Calculated properties

Compound & Symmetry & Case & Theory & Remark & Result \\
\hline
Cu3K2P2Rb & R-3m & - & DD-r²SCANH & - & theoretical band gap 2.5 eV \\
Fe12Ti & I4/mmm & - & r2SCAN meta-GGA & - & electrons per atom (filled shells, Ti 3d) 2.8; band centre from the Fermi level (filled shells, Ti 3d) -1.89 eV; electrons per atom (filled shells, Fe 3d) 6.8; band centre from the Fermi level (filled shells, Fe 3d) -2.56 eV \\
ZrRu6Al5 & Immm & - & r2SCAN meta-GGA & - & states at the Fermi level 0.79 per eV per atom \\
VNiRuPt & Pmmm & - & r2SCAN meta-GGA & - & plasma frequency 4.75 eV; rms Fermi velocity 4.36 ×10⁵ m/s; resistivity times mean free path 10.4 ×10⁻¹⁶ Ω m²; lowest plasma frequency 4.56 eV; highest plasma frequency 5.01 eV; resistivity times mean free path along best axis 9.97 ×10⁻¹⁶ Ω m² \\
As4Ga2In2TeZn & P1 & - & HSE06 hybrid DFT & - & theoretical least direct gap 1.04 eV \\
Ag2GaBTe2Se2 & C2 & - & optB88-vdW & doubtful: it includes the strain energy of another functional's geometry & energy of formation -0.1 eV per atom \\
CrMgS4Ti & Imma & - & r2SCAN meta-GGA & - & field gradient Vzz (Mg) 0.12 ×10²¹ V/m²; field gradient's asymmetry (Mg) 0.61; quadrupole coupling size (Mg) 0.596 MHz; highest NQR line (Mg) 0.168 MHz; field gradient Vzz (Cr) -0.82 ×10²¹ V/m²; field gradient's asymmetry (Cr) 0.39 \\
MgNi4S5 & Amm2 & no spin & r²SCAN+rVV10 & - & energy of formation -0.7 eV per atom \\